Task: estimate the DFT (r2SCAN) result for Bi3PdO7 (C2221).
Answer: plasma energy 1.32 eV, Fermi velocity vF (rms) 1.47 ×10⁵ m/s, ρ0 × λ 44.9 ×10⁻¹⁶ Ω m², lowest plasma frequency ωp 1.02 eV, maximum plasma energy ħω_p 1.72 eV and ρλ product along the best axis 28.1 ×10⁻¹⁶ Ω m²

Q: What does DFT (r2SCAN) give for Ca2NbO3N (Cmc21) (at 600 K)?
A: The κ_lat is 4.1 W/m-K, the phonon thermal conductivity of the isotopically pure crystal is 4.1 W/m-K, the phonon thermal conductivity κph in grains of size 100 nm is 3.2 W/m-K, the thermal diffusivity due to phonons is 1.5 mm²/s, the heat capacity at constant volume (Cv) is 2.73 MJ/(m³ K) and the heat-capacity-weighted mean anharmonic linewidth relative to frequency (%) is 4.0.

Q: What does GW (G0W0 from PBEsol) give for a neutral S vacancy (site 1 of 3) in Mg2Zn3S3Te2 (R3m) (30-atom cell)?
A: The calculated largest energy gap near the Fermi level is 1.406 eV and the calculated highest occupied to lowest unoccupied eigenvalue gap is 1.406 eV.

Q: What does DFT (r2SCAN) give for Hf2ZrCu9 (R-3m)?
A: The formation enthalpy is -0.10 eV atom⁻¹.

Task: estimate the DFT (r2SCAN) result for LaPt3Ge (P4mm).
Answer: La 5d projected DOS at the Fermi level (states/eV per La atom) 0.76, La 4f projected DOS at the Fermi level (states/eV per La atom) 0.11, Pt 5d projected DOS at the Fermi level (states/eV per Pt atom) 0.33, Ge 4s projected DOS at the Fermi level (states/eV per Ge atom) 0.076 and Ge 4p projected DOS at the Fermi level (states/eV per Ge atom) 0.46

Task: estimate the DFT (r2SCAN) result for Ta4WS8 (P63/mmc).
Answer: tungsten electric field gradient (Vzz) -4.12 ×10²¹ V/m² and (Vxx − Vyy)/Vzz at the W site 0.31

Task: estimate the r2SCAN+rVV10 result for C12H14CuN4O4 (Fdd2).
Answer: conduction-band density-of-states effective mass 16 m_0, NC (300 K) 1.7e+21 cm^-3, ΔE to next CB (same spin) 1.84 eV, effective hole mass 37 m_0, mh* (DOS) 14 m_0 and effective DOS Nv (T = 300 K) 1.3e+21 cm^-3

Q: What does DFT (r2SCAN) give for Y5ScAl6 (Immm) (remark: metallic, and in good metals electrons carry most of the heat)?
A: The bulk-to-shear modulus ratio is 1.84, the longitudinal wave velocity is 5.43 km/s, the speed of sound (transverse waves) is 3.05 km/s, the average elastic wave velocity vm is 3.39 km/s, the Debye temperature TD is 357 K and the minimum lattice thermal conductivity κ_min is 0.80 W/m-K.

Task: estimate the DFT (r2SCAN) result for Nb3In deposited on O-terminated diamond(110).
Answer: interface energy per unit area -3.12 J m⁻²

Q: What does DFT (r2SCAN) give for Ag4CdGe2S7 (Cc)?
A: The 4p orbital population per Ge atom (occupied states) is 2.2, the 3p orbital population per S atom (occupied states) is 4.8 and the barycentre of the filled part of the S 3p band referenced to the valence band edge Ev is -3.08 eV.

Q: What does DFT (r2SCAN) give for Li3Sr2C6O6N6F (P63/m) (at 300 K)?
A: The κ_lat is 2.1 W/m-K, the phonon thermal conductivity of the isotopically pure crystal is 2.2 W/m-K, the phonon thermal conductivity κph in grains of size 100 nm is 1.8 W/m-K, the thermal diffusivity due to phonons is 0.90 mm²/s, the heat capacity at constant volume (Cv) is 2.33 MJ/(m³ K) and the heat-capacity-weighted mean anharmonic linewidth relative to frequency (%) is 3.5.

Q: What does DFT (r2SCAN) give for the (201) surface of Ba8CuIn2 (C2/m) (ending in Ba over Ba and Ba)?
A: The azimuthally averaged tensile surface stress is 0.7 N/m.